DFT results

crystal	system	method	remark	result
monoclinic BaBiO3(111) with a trigonal TiSe2(0001) overlayer, lattice match 3	-	r²SCAN+rVV10 with HSE06 band edges	this method failed a lab check: a barrier's change between two metals on one substrate	n-type Schottky barrier 0.373 eV; p-type Schottky barrier 0.215 eV
orthorhombic Sb2S3(100) with a CsCl-type HoMg(100) overlayer	-	r²SCAN+rVV10 with HSE06 band edges	this method failed a lab check: a barrier's change between two metals on one substrate; 4f levels left out	n-type Schottky barrier 0.795 eV; p-type Schottky barrier 0.989 eV
interface between RhSi and BeTe(001)	-	r²SCAN with HSE06 band edges	this method failed a lab check: a barrier's change between two contacts on one III–V crystal; this method failed a lab check: a barrier's change between two nitrides or other such compounds on Si or Ge	n-type Schottky barrier 2.17 eV; p-type Schottky barrier 0.236 eV
interface between ZrSi and BP(001)	-	r²SCAN with HSE06 band edges	this method failed a lab check: a barrier's change between two contacts on one III–V crystal; this method failed a lab check: a barrier's change between two nitrides or other such compounds on Si or Ge	n-type Schottky barrier 0.94 eV; p-type Schottky barrier 1.00 eV
P6/mmm ZrB2(11-20) on I41/amd BaCu2O2(001), fit 2	-	r²SCAN+rVV10 with HSE06 band edges	this method failed a lab check: a barrier's change between two metals on one substrate	n-type Schottky barrier 1.34 eV; p-type Schottky barrier 1.24 eV
interface between Pt3Sn and ZnO(000-1)	-	r²SCAN with HSE06 band edges	this method failed its lab check	n-type Schottky barrier -0.25 eV; p-type Schottky barrier 2.75 eV
Si(001)/NiSi(212) heterointerface with B atoms occupying Si sites	at a coverage of 1.69 × 10¹⁴ atoms cm⁻²	HSE	an idealized interface; the same calculation in r2SCAN failed its lab check	Schottky barrier height for electrons, φBn 0.95 eV; p-type Schottky barrier height 0.20 eV
cubic HfO2(111) with a cubic LaSe(100) overlayer	-	r²SCAN+rVV10 with HSE06 band edges	this method failed a lab check: a barrier's change between two metals on one substrate	n-type Schottky barrier 0.291 eV; p-type Schottky barrier 5.14 eV
orthorhombic SrHfO3(101) with a cubic Ir(100) overlayer	-	r²SCAN+rVV10 with HSE06 band edges	this method failed a lab check: a barrier's change between two metals on one substrate	n-type Schottky barrier 3.01 eV; p-type Schottky barrier 2.73 eV
ScCo on c-BN(001)	-	r²SCAN with HSE06 band edges	this method failed its lab check	n-type Schottky barrier 3.18 eV; p-type Schottky barrier 2.61 eV
interface between Li and ZnO(000-1)	-	r²SCAN with HSE06 band edges	this method failed its lab check	n-type Schottky barrier -0.32 eV; p-type Schottky barrier 2.82 eV
Y_Ti substitutional defect at the Si(110)/C49-TiSi2(021) interface	at a coverage of 1.19 × 10¹⁴ atoms cm⁻²	r²SCAN	an idealized interface; this method failed its lab check	Schottky barrier height for electrons, φBn 0.40 eV; p-type Schottky barrier height 0.38 eV
interface between NbNi3 and β-Ga2O3(100)	-	r²SCAN with HSE06 band edges	this method failed its lab check	n-type Schottky barrier 0.68 eV; p-type Schottky barrier 3.51 eV
trigonal GaPO4(10-10) with a cubic Fe(110) overlayer	-	r²SCAN+rVV10 with HSE06 band edges	this method failed a lab check: a barrier's change between two metals on one substrate	n-type Schottky barrier 0.623 eV; p-type Schottky barrier 6.09 eV
interface between AuPb2 and AlGaN2(10-10)	-	r²SCAN with HSE06 band edges	this method failed its lab check	n-type Schottky barrier 2.05 eV; p-type Schottky barrier 2.14 eV
interface between Tb and ZnSe(110)	-	r²SCAN with HSE06 band edges	this method failed a lab check: a barrier's change between two contacts on one III–V crystal; this method failed a lab check: a barrier's change between two nitrides or other such compounds on Si or Ge; 4f levels left out	n-type Schottky barrier 0.227 eV; p-type Schottky barrier 2.06 eV
PdTe2 on ZnO(0001)	-	r²SCAN with HSE06 band edges	this method failed its lab check	n-type Schottky barrier -0.44 eV; p-type Schottky barrier 2.94 eV
YIr on diamond(110)	-	r²SCAN with HSE06 band edges	this method failed its lab check	n-type Schottky barrier 4.19 eV; p-type Schottky barrier 1.11 eV
monolayer α-In2Se3 (octahedral In down) on Nb(110)	-	r²SCAN+rVV10 with HSE06 band edges	the sheet didn't stay whole; this method failed a lab check: a barrier's change between two contacts, against spectra	n-type Schottky barrier 0.534 eV; p-type Schottky barrier 1.00 eV
TaPt2 on CdZnTe2(001)	-	r²SCAN with HSE06 band edges	this method failed its lab check	n-type Schottky barrier 0.80 eV; p-type Schottky barrier 0.67 eV
rhombohedral KSmS2(0001) with a tetragonal TaO2(110) overlayer	-	r²SCAN+rVV10 with HSE06 band edges	this method failed a lab check: a barrier's change between two metals on one substrate; 4f levels left out	n-type Schottky barrier 2.82 eV; p-type Schottky barrier 0.28 eV
Im-3m Nb(110) on P63mc AlN(10-10)	-	r²SCAN+rVV10 with HSE06 band edges	this method failed a lab check: a barrier's change between two metals on one substrate	n-type Schottky barrier 2.54 eV; p-type Schottky barrier 3.11 eV
monolayer GaTe supported on Rh(111)	-	r²SCAN+rVV10 with HSE06 band edges	this method failed a lab check: a barrier's change between two contacts, against spectra	n-type Schottky barrier 0.881 eV; p-type Schottky barrier 1.242 eV
P213 RhSi(110) on F-43m GaN(110)	-	r²SCAN+rVV10 with HSE06 band edges	this method failed a lab check: a barrier's change between two metals on one substrate	n-type Schottky barrier 0.80 eV; p-type Schottky barrier 2.21 eV